zinc thioaluminate (P4̄2m) by r²SCAN → electron mass m* in the basal (ab) plane 0.50 m₀, electron effective mass m_e* along the c direction 0.51 m₀
SrAu₂Al₂ (I4/mmm) by r²SCAN → ΔH_f -0.70 eV atom⁻¹
BaSrPdGa (R3m) by r2SCAN+rVV10 → distance between the nearest palladium and gallium atoms 2.58 Å, distance between the nearest strontium and gallium atoms 3.25 Å, distance between the nearest barium and palladium atoms 3.36 Å
magnesium tetraphosphide (P2₁/c), holes by r2SCAN with spin–orbit coupling (remark: The undoped crystal's own electrons and holes change the coefficient by 10 μV/K or more up to 10¹⁹ per cm³ at 900 K, and the second set's often at heavier doping and lower temperature too. Those values hang on the gap, and on giving electrons and holes the same relaxation time. r2SCAN usually makes a gap too narrow. HSE06 gives these bands a gap of 1.20 eV) → max. power factor/τ (T = 300 K) 16 ×10¹⁰ W/(m K² s), max. power factor/τ (T = 600 K) 40 ×10¹⁰ W/(m K² s), max. power factor/τ (T = 900 K) 59 ×10¹⁰ W/(m K² s)